r²SCAN run on Fe0.45Co0.15Ta0.13B0.27 metallic glass (remark: a learned potential made the glass) finished: phonon entropy Sph (T = 300 K) = 3.05 k_B per atom, E_ZPE = 51.5 meV per atom
r²SCAN run on Ga3Ir2Ni3 (Cmmm) finished: energy above the convex hull = 0.0 meV per atom, atomisation energy per atom = 4.95 eV/atom, total DOS at the Fermi energy = 0.49 per eV per atom, unrenormalised electronic heat capacity coefficient = 9.20 mJ/(mol K²), density ρ = 12.61 g/cm^3, formation energy with SOC = -0.352 eV/atom
r²SCAN run on Cu2CaSi2 (I4/mmm) finished: CV at 50 K = 24.0 J/(mol K), CV at 100 K = 64.0 J/(mol K), CV at 200 K = 101.0 J/(mol K), CV at 298 K = 113.0 J/(mol K), CV at 600 K = 121.5 J/(mol K), CV at 1000 K = 123.5 J/(mol K)
r²SCAN, harmonic run on IrRhCa (Cmcm) finished: upper-to-lower edge frequency ratio of the lowest phonon band gap (r2SCAN, 1 if no gap) = 1, E_ZPE (r2SCAN) = 28.7 meV per atom, S_vib(298 K, r2SCAN) = 103.8 J/(mol K)